Computed values

- orthorhombic SnSrO3 in Pnma: r²SCAN unit cell volume (Z = 4) 265.0 Å³, volume per atom 13.25 Å³
- CdI2-type TiCl2: B3LYP (remark: it relaxed far from the starting structure) unit cell volume 124.9 Å³, number of atoms in the cell 3
- orthorhombic BaF2: r²SCAN volume of the unit cell 214.4 Å³, number of formula units Z 4
- orthorhombic Sr2Cs4Cl4IBr3 in Amm2: GGA-PBEsol conventional cell volume 1141 Å³, number of formula units Z 2
- Mg3Te2Se in Cc: r2SCAN+rVV10 cell volume V 737.5 Å³, number of formula units Z 4
- 4H hexagonal Ag: GGA-PBEsol conventional cell volume (4 atoms) 66.53 Å³
- Pt2CoAl3 in P4/mmm: WC unit cell volume (Z = 1) 80.52 Å³
- orthorhombic CaRbCsBrI3 in Imm2: HSE cell volume (Z = 2) 670.2 Å³
- BaGa3Ge in I4mm: PET-MAD-S 1.6 (machine-learned potential) unit cell volume (10 atoms) 225.3 Å³
- La4SiPS2 in P2/m: r2SCAN+rVV10 conventional cell volume 218.3 Å³, number of formula units Z 1
- Pt3SSe3Te2 in P3m1: rev-vdW-DF2 conventional cell volume 204.4 Å³, number of formula units Z 1
- BiAs in Fm-3m: r2SCAN+rVV10 volume of the conventional unit cell (8 atoms) 211.9 Å³